r2SCAN predicts that the (0001) surface of KCdZn2(BO3)2F (space group P-31c) (ending in half a plane of KF over Zn) has a theoretical gap at face of 3.39 eV.
PBEsol+DMFT gives SrInFeF6 (space group P3m1, trigonal) a largest lasting moment of a d shell in the paramagnet of 4.831 μB and a largest instantaneous moment of a d shell of 4.847 μB.
r2SCAN+rVV10 gives Sr4BiSbO (space group I4mm, tetragonal) (for T = 300 K) a lattice thermal conductivity of 2.1 W/(m K), an isotopically pure lattice thermal conductivity of 2.1 W/(m K), a lattice thermal conductivity in 100 nm grains of 1.5 W/(m K), a lattice thermal diffusivity of 1.6 mm²/s, an isochoric heat capacity of 1.29 MJ/(m³ K) and a heat capacity weighted anharmonic linewidth percent of frequency of 3.5.
r2SCAN predicts that K2CdNp3O12 (space group C2/m, monoclinic) has a nearest neighbours (Np–O) of 1.87 Å, a nearest neighbours (Cd–O) of 2.25 Å and a nearest neighbours (K–O) of 2.85 Å.
r2SCAN with HSE06 band edges predicts that Ti3Sb on AlN(10-10) (remark: this method failed its lab check) has an electron barrier of 2.55 eV and a hole barrier of 3.06 eV.
N12-SX gives the (100) surface plane of MgH2OCl2 (space group Pnma, orthorhombic) (t_film = 4.4 Å) a theoretical smallest direct gap of 6.271 eV.
r2SCAN gives Ti3B2 (space group P4/mbm, tetragonal) a resistivity times mean free path along worst axis of 27.4 ×10⁻¹⁶ Ω m².
r2SCAN+SOC predicts that electrons in YPtSb (space group F-43m, cubic) (remark: The undoped crystal's own electrons and holes change the coefficient by 10 μV/K or more up to 10¹⁸ per cm³ at 600 K and up to 10¹⁹ at 900 K, and the second set's often at heavier doping and lower temperature too. Those values, of which some even have their sign reversed, hang on the gap, and on giving electrons and holes the same relaxation time. HSE06 gives these bands a gap of 0.58 eV) has a highest power factor over relaxation time (300 K) of 22 ×10¹⁰ W/(m K² s), a highest power factor over relaxation time (600 K) of 71 ×10¹⁰ W/(m K² s) and a highest power factor over relaxation time (900 K) of 120 ×10¹⁰ W/(m K² s).
r2SCAN predicts that Pd3B (space group Pnma) has a plasma energy of 4.5 eV, a root mean square Fermi speed of 0.53 ×10⁶ m/s, a states of both spins at Fermi level of 0.35 per eV per atom, an electron phonon coupling lambda of 0.28, a transport electron phonon coupling of 0.27 and a phonon energy below which half of the transport coupling lies of 15 meV.
r2SCAN gives BaHo2PdO5 (space group P4/mbm, tetragonal) (for T = 600 K) a median free path (heat carriers) of 4.4 nm, a median speed (heat carriers) of 2.5 km/s and a median lifetime (heat carriers) of 1.8 ps.
r2SCAN gives Mn2Ir (space group C2/m, monoclinic) a volume of 11.8 Å³ per atom.
r2SCAN predicts that LuCuAl (space group P-62m, hexagonal) has a formation energy of -0.50 eV per atom.
r2SCAN gives Ge(PO4)F (space group Pnma, orthorhombic) (for T = 300 K) a cubic forces at classical thermal displacements percent of harmonic of 12, a four phonon percent of heat carrying phonons scattering of 12 and a tunnelling percent of conductivity of 6.
r2SCAN+rVV10 gives C12H15ClN2O2S (space group P-1) an elastic constant (C11) of 20.6 GPa, an elastic constant (C12) of 9.6 GPa, an elastic constant (C13) of 10.7 GPa, an elastic constant (C22) of 21.0 GPa, an elastic constant (C23) of 11.0 GPa and an elastic constant (C33) of 25.5 GPa.
r2SCAN gives CuMg(SO4)2 (space group P21/c, monoclinic) (for T = 600 K) a lattice thermal conductivity of 2.2 W/(m K), an isotopically pure lattice thermal conductivity of 2.2 W/(m K), a lattice thermal conductivity in 100 nm grains of 1.9 W/(m K), a lattice thermal diffusivity of 0.72 mm²/s, an isochoric heat capacity of 3.06 MJ/(m³ K) and a heat capacity weighted anharmonic linewidth percent of frequency of 4.4.
HSE06 gives Al6PAs3Sb2 (space group Pm, monoclinic) a theoretical widest gap near the Fermi level of 1.478 eV and a theoretical gap between filled and empty levels of 1.478 eV.
r2SCAN+rVV10 gives wurtzite CdSe (space group P63mc, hexagonal) a density of 5.59 g/cm³, an energy above competing phases of -379 meV/atom and a cohesive energy of 2.73 eV/atom. When CdSe (P63mc) is measured, the density is 5.74 g/cm³ (300 K) and the cohesive energy is 2.46 eV per atom (Born-Haber cycle).
PBEsol+SOC gives MnNi5Ga4 (space group P4/mmm, tetragonal) (at 5 gigapascals) a net magnetic moment of 0.41 μB per atom.
r2SCAN gives the (10-1) surface plane of Ca4GaNbO8 (space group P21/c, monoclinic) (Ca termination above O) a surface energy of 0.96 J/m².
r2SCAN gives BaAg2InGe (space group Imm2) a shear modulus of 24.0 GPa, a Young's modulus of 62.7 GPa, a Poisson ratio of 0.31, a density of 7.21 g/cm³, a hydrostatic bulk modulus of 53.6 GPa and a universal anisotropy index of 0.64.
r2SCAN+SOC predicts that ZnGa2Te2S2 (space group P1, triclinic) has a undoped conductivity over relaxation time (best conducting, 900 K) of 0.00014 ×10¹⁸ per Ω m s, a undoped conductivity over relaxation time (second, 900 K) of 6.4e-05 ×10¹⁸ per Ω m s and a undoped conductivity over relaxation time (third, 900 K) of 4.4e-05 ×10¹⁸ per Ω m s.
r2SCAN predicts that wurtzite GaP (space group P63mc) has a mean linear thermal expansion (1000 K) of 6.4 ppm/K and a mean linear thermal expansion (1300 K) of 6.4 ppm/K.
GW (G0W0@HSE06) gives rhombohedral Sb2Te3 (space group R-3m, rhombohedral) a theoretical smallest direct gap of 0.398 eV.
r2SCAN gives NaAg2F4 (space group I41/amd, tetragonal) an interband ε2 (0.5 eV) of 2.5, an interband ε2 (0.75 eV) of 0.23, an interband ε2 (1 eV) of 0.18, an interband ε2 (1.25 eV) of 0.18, an interband ε2 (1.5 eV) of 0.12 and an interband ε2 (2 eV) of 0.25.